Crystal  Space group  System  Theory  Result
CuFe₃O₆  Ia3̄, cubic  -  DFT-HSE06  net magnetic moment μ 0.00 Bohr magnetons per atom
SnHgSe₂  -  two-dimensional crystal, two monolayers stacked with a 180° twist, selenium above tin  rVV10  calculated E_gap 0.19 eV